Simulation summary

## C$_{14}$H$_{16}$N$_{2}$O$_{8}$Zn (space group P$\bar{1}$, triclinic)
HSE06 results
calculated energy gap: 2.9 eV

## bilayer with ZrSSe on top of PtSe$_{2}$
HSE06 with r2SCAN's spin-orbit shift results
calculated energy gap of the bottom layer: 1.741 eV
calculated energy gap of the top layer: 1.376 eV

## hexagonal chromium monohydride
MS2 results
enthalpy of formation: 0.1 eV per atom
measured: formation enthalpy = -6 kJ/mol (298 to 423 K)

## silver orthosilicate (space group P4$_{2}$/n, tetragonal), silicon monovacancy (VSi)
HSE06 results
remark: further charges may be stable
ε(2+/+) − E$_{v}$: 0.03 eV
E$_{c}$ − ε(2+/+): 1.82 eV
ε(2-/3-) − E$_{v}$: 1.55 eV
E$_{c}$ − ε(2-/3-): 0.30 eV